DFT results

Task: estimate the MACE-MPA-0 (machine-learned potential) result for Pt2Co3Cu3 [R-3m] (2 + 2 superlattice).
Answer: energy of formation -0.08 eV per atom